crystal & symmetry & method & result \\
\hline
LaY$_2$S$_4$ & Cmcm & r2SCAN & electrons per atom (filled shells, La 5d) 1.8; electrons per atom (filled shells, La 4f) 0.2; band centre from the Fermi level (filled shells, La 4f) -3.31 eV; electrons per atom (filled shells, Y 4d) 1.9; electrons per atom (filled shells, S 3p) 4.7; band centre from the Fermi level (filled shells, S 3p) -4.75 eV \\
Y$_2$MgNi$_2$ & P4/mbm & r2SCAN & shear modulus 29 GPa; Young's modulus 76 GPa \\